Simulation summary

* BaSn2O3 (C2/c): DFT (r2SCAN) minimum tin–oxygen bond distance d_min 2.05 Å, minimum barium–oxygen bond distance d_min 2.64 Å
* Ta2Pd9Ag (P4/mmm): DFT (r2SCAN) minimum tantalum–palladium bond distance d_min 2.65 Å, first-neighbor distance r(Pd–Pd) 2.74 Å, minimum palladium–silver bond distance d_min 2.79 Å
* RbCu2TcBr8 (C2/m): r²SCAN+rVV10 minimum copper–bromine bond distance d_min 2.29 Å, minimum technetium–bromine bond distance d_min 2.51 Å, minimum rubidium–bromine bond distance d_min 3.46 Å
* NbVW4Mo2 (P-4m2): DFT (r2SCAN) minimum vanadium–molybdenum bond distance d_min 2.72 Å, minimum vanadium–tungsten bond distance d_min 2.72 Å, minimum tungsten–molybdenum bond distance d_min 2.72 Å, first-neighbor distance r(W–W) 2.72 Å, minimum niobium–molybdenum bond distance d_min 2.75 Å
* SrCo2Ga2 (Fddd): DFT (r2SCAN) minimum cobalt–gallium bond distance d_min 2.36 Å, minimum strontium–gallium bond distance d_min 3.20 Å
* Y3MnS6 (Cmc2_1): DFT (r2SCAN) minimum manganese–sulfur bond distance d_min 2.26 Å, minimum yttrium–sulfur bond distance d_min 2.67 Å
* NaCoPu2O8 (Cmmm): DFT (r2SCAN) minimum plutonium–oxygen bond distance d_min 1.86 Å, minimum cobalt–oxygen bond distance d_min 1.96 Å, minimum sodium–oxygen bond distance d_min 2.14 Å
* (ClO2)NbF6 (Pmmn): r²SCAN+rVV10 minimum chlorine–oxygen bond distance d_min 1.41 Å, minimum niobium–fluorine bond distance d_min 1.87 Å
* MgAg5Zn (P4/mmm): DFT (r2SCAN) minimum silver–zinc bond distance d_min 2.61 Å, first-neighbor distance r(Ag–Ag) 2.91 Å, minimum magnesium–silver bond distance d_min 2.91 Å
* Cs2K2HgSb2 (R-3m): r²SCAN+rVV10 minimum mercury–antimony bond distance d_min 2.65 Å, minimum potassium–antimony bond distance d_min 3.70 Å, minimum cesium–antimony bond distance d_min 3.82 Å
* CuAlGeTe4 (I-4): r²SCAN+rVV10 minimum copper–tellurium bond distance d_min 2.58 Å, minimum germanium–tellurium bond distance d_min 2.62 Å, minimum aluminum–tellurium bond distance d_min 2.63 Å
* Zr5Ru3 (P4/mmm): DFT (r2SCAN) minimum zirconium–ruthenium bond distance d_min 2.83 Å
* Sc6PdP2S3 (C2/m): DFT (r2SCAN) minimum scandium–sulfur bond distance d_min 2.58 Å, minimum scandium–phosphorus bond distance d_min 2.61 Å, minimum scandium–palladium bond distance d_min 2.68 Å
* HoPS (Pnma): DFT (r2SCAN) first-neighbor distance r(P–P) 2.24 Å, minimum holmium–sulfur bond distance d_min 2.72 Å
* Sc6Rh2Sn (Immm): DFT (r2SCAN) minimum scandium–rhodium bond distance d_min 2.54 Å, minimum scandium–tin bond distance d_min 2.96 Å
* Ba2PdIn2 (C2/m): DFT (r2SCAN) minimum palladium–indium bond distance d_min 2.77 Å, minimum barium–palladium bond distance d_min 3.41 Å
* Fe6NiGa2 (Immm): DFT (r2SCAN) first-neighbor distance r(Fe–Fe) 2.43 Å, minimum iron–nickel bond distance d_min 2.50 Å, minimum iron–gallium bond distance d_min 2.55 Å
* Zr3Ni (Pnma): DFT (r2SCAN) minimum zirconium–nickel bond distance d_min 2.57 Å
* CuMn5(PO4)4 (P2_1): r²SCAN+U minimum phosphorus–oxygen bond distance d_min 1.52 Å, minimum copper–oxygen bond distance d_min 1.92 Å, minimum manganese–oxygen bond distance d_min 1.97 Å
* Rb5PtO2Se (P4/mmm): r²SCAN+rVV10 minimum platinum–oxygen bond distance d_min 1.93 Å, minimum rubidium–oxygen bond distance d_min 2.69 Å, minimum rubidium–selenium bond distance d_min 3.67 Å
* Sr2PtRhO6 (C2/m): DFT (r2SCAN) minimum rhodium–oxygen bond distance d_min 1.99 Å, minimum platinum–oxygen bond distance d_min 2.03 Å, minimum strontium–oxygen bond distance d_min 2.39 Å
* Ti3AuO (Cmcm): DFT (r2SCAN) minimum titanium–oxygen bond distance d_min 2.08 Å, minimum titanium–gold bond distance d_min 2.71 Å
* Er2Sn2O7 (erbium stannate) (Fd-3m): DFT (r2SCAN) minimum tin–oxygen bond distance d_min 2.05 Å, minimum erbium–oxygen bond distance d_min 2.24 Å
* K3NaVCl6 (R-3c): r²SCAN+U+rVV10 minimum vanadium–chlorine bond distance d_min 2.51 Å, minimum sodium–chlorine bond distance d_min 2.79 Å, minimum potassium–chlorine bond distance d_min 3.14 Å
* FrPaTe3 (Pm-3m): r²SCAN+rVV10 minimum protactinium–tellurium bond distance d_min 2.96 Å, minimum francium–tellurium bond distance d_min 4.19 Å
* Au2In2SeS3 (C2): r²SCAN+rVV10 minimum gold–sulfur bond distance d_min 2.32 Å, minimum indium–sulfur bond distance d_min 2.48 Å, minimum indium–selenium bond distance d_min 2.57 Å
* CaNi2Zn4 (I4/mmm): DFT (r2SCAN) first-neighbor distance r(Zn–Zn) 2.48 Å, first-neighbor distance r(Ni–Ni) 2.50 Å, minimum calcium–zinc bond distance d_min 2.75 Å
* Sc6PdTe2 (P-62m): DFT (r2SCAN) minimum scandium–palladium bond distance d_min 2.70 Å, minimum scandium–tellurium bond distance d_min 3.00 Å
* BaCa2Si2 (P21/m): DFT (r2SCAN) first-neighbor distance r(Si–Si) 2.64 Å, minimum calcium–silicon bond distance d_min 2.93 Å, minimum barium–silicon bond distance d_min 3.42 Å
* LuBiO4 (I4_1/a): DFT (r2SCAN) minimum bismuth–oxygen bond distance d_min 2.04 Å, minimum lutetium–oxygen bond distance d_min 2.26 Å
* ZrMnSn (P6_3/mmc): DFT (r2SCAN) minimum manganese–tin bond distance d_min 2.71 Å, first-neighbor distance r(Zr–Zr) 3.07 Å
* LiCrGeTe3 (P2_1/m): r²SCAN+rVV10 minimum germanium–tellurium bond distance d_min 2.70 Å, minimum chromium–tellurium bond distance d_min 2.76 Å, minimum lithium–tellurium bond distance d_min 2.91 Å